Calculations on SrZnPd₄ (Cmmm) with r2SCAN yield an E_f of -0.57 eV per atom.
With WC, we obtain for InCuAl2O4 (P-6m2) a volume of 10.9 A^3/atom.
Calculations on the point defect Oᵢ in scheelite-type calcium selenate with r²SCAN with HSE06 band edges yield a (2+/+) CTL below the CBM of 4.40 eV, a (+/0) CTL above the VBM of 1.80 eV, a (+/0) CTL below the CBM of 3.98 eV, a (0/2-) CTL above the VBM of 3.70 eV and a (0/2-) CTL below the CBM of 2.08 eV.
With r2SCAN, we obtain for Mg5CdIr4Ag2 (I4/mmm) an average DOS within approximately ±0.4 eV of the Fermi level of 0.333 states/eV per atom, a maximum zone-centre phonon frequency ω_max of the modelled cell of 342.4 cm⁻¹ and an energy of mixing ΔE_mix (reference states: Mg₃Ir₂Ag and Cd₃Ir₂Ag, both in space group P4/mmm) of 19.87 meV per atom.